Simulation summary

Co3B7O13Cl [#161] by r²SCAN+U => distance between the nearest boron and oxygen atoms 1.37 Å, distance between the nearest cobalt and oxygen atoms 2.03 Å, distance between the nearest cobalt and chlorine atoms 2.52 Å